| compound | symmetry | functional | remark | result |
|---|---|---|---|---|
| indium antimonide InSb | Cmcm | r²SCAN | - | unit cell volume (24 atoms) 690.1 Å³ |
| Hf3In3Al2 intermetallic | P-62m | r²SCAN | - | conventional cell volume 163.7 Å³; number of atoms in the cell 8 |
| cesium copper chloride Cs6Cu3Cl10 | P1 | r2SCAN+rVV10 | - | unit cell volume 547.8 Å³; number of atoms in the cell 19 |
| CsMnF4 | P4/mbm | r2SCAN+U | - | unit cell volume 198.0 Å³; number of atoms in the cell 12 |
| Sr2Ag2In | P4/mbm | r²SCAN | - | volume of the conventional unit cell (10 atoms) 288.2 Å³ |
| ClSV | Pmmn | r²SCAN | - | unit cell volume 127.9 Å³; number of formula units Z 2 |
| cesium palladium tin telluride CsPd5SnTe2 | P4/mmm | r2SCAN+rVV10 | - | unit cell volume (Z = 1) 206.5 Å³ |
| NbMo2 intermetallic | I4/mmm | rev-vdW-DF2 | - | volume of the conventional unit cell 98.76 Å³; number of formula units Z 2 |
| gallium selenide GaSe | I4/mmm | LDA | - | unit-cell volume 156.2 Å³; number of formula units Z 4 |
| zirconium indium boride Zr5In3B | P6_3/mcm | r²SCAN | - | unit cell volume 372.4 Å³; number of atoms in the cell 18 |
| C15 TaCo2 | Fd-3m | revTPSS | - | cell volume V (Z = 8) 294.1 Å³ |
| chromium iron cobalt silicide CrFeCoSi | F-43m | HISS | doubtful | volume of the unit cell (16 atoms) 200.2 Å³; volume per atom 12.51 Å³ |
| MoIr3 intermetallic | P6_3/mmc | LDA | - | unit cell volume (8 atoms) 112.0 Å³ |
| tetradymite (Bi2Te2S) | R-3m | rVV10 | - | unit cell volume (hexagonal axes, 15 atoms) 491.6 Å³ |
| HfZr2Ru3 intermetallic | P-3m1 | PET-MAD-S 1.6 (machine-learned potential) | - | cell volume (Z = 2) 208.3 Å³ |
| GeO4Si | C222_1 | SevenNet-l3i5+D3(BJ) (machine-learned potential) | - | unit cell volume 339.2 Å³; number of formula units Z 4 |
| ordered Hf0.5Zr0.5O2 | P2_1/c | CHGNet 0.3.0 (machine-learned potential) | - | volume of the conventional unit cell 156.3 Å³; number of atoms in the cell 12 |
| Rb2SnBrCl5 | I4mm | SevenNet-l3i5 (machine-learned potential) | - | volume of the unit cell 584.1 Å³; number of atoms in the cell 18 |
| BiBrO2Sn | I4mm | r2SCAN+rVV10 | - | unit-cell volume (10 atoms) 198.3 Å³ |
| GeHf2N4 | Pm | PET-OMAD-S (machine-learned potential) | - | volume of the unit cell (14 atoms) 209.8 Å³; volume per atom 14.98 Å³ |
| W2IrPt intermetallic | Pmm2 | SevenNet-l3i5 (machine-learned potential) | - | unit cell volume (Z = 1) 61.54 Å³ |
| platinum silicide PtSi4 | P4/nbm | GGA-PBE | - | conventional cell volume (Z = 2) 152.7 Å³ |
| rutile O2Ti | P4_2/mnm | Buckingham (force field) | - | cell volume V 60.73 Å³; number of atoms in the cell 6 |
| dolerophanite (Cu2O5S) | - | revPBE | - | volume of the unit cell (Z = 4) 422.1 Å³ |